Crystal; Symmetry; Case; Functional; Result
AlCdCuTe3; No. 20; neutral Cu vacancy defect (Vac_{Cu}), Cu-rich; r2SCAN+rVV10; energy of formation 0.4 eV
cubic TlBr(110) grown on tetragonal SnO2(110); -; -; r2SCAN+rVV10 with HSE06 band edges; "band offset VBM(film) − VBM(substrate) 1.77 eV; band offset CBM(film) − CBM(substrate) 0.77 eV"
KOCN; No. 46; -; r2SCAN; "closest C–N contact distance 1.19 Å; closest C–O contact distance 1.22 Å; closest K–N contact distance 2.90 Å"
CrLi8S6; No. 185; -; r2SCAN shifted to the HSE06 gap; "calculated onset energy in excess of the band gap E_g 0.01 eV; direct absorption onset at α = 10 μm⁻¹ 2.55 eV; coefficient of direct absorption for 589 nm light 0.00 per μm; theoretical maximum power conversion efficiency of a 0.5 μm thick solar cell from direct absorption 15.1 %"